Compound  Symmetry  Functional  Result
orthorhombic Cd1 Sb1  Pbca, No. 61  HSE06+D3  unit cell volume (Z = 8) 441.8 Å³; volume per atom 27.61 Å³
tetragonal Ac1 Ag1 O1 S1  P4/nmm, No. 129  DFT (r2SCAN)  unit cell volume 160.8 Å³; number of formula units Z 2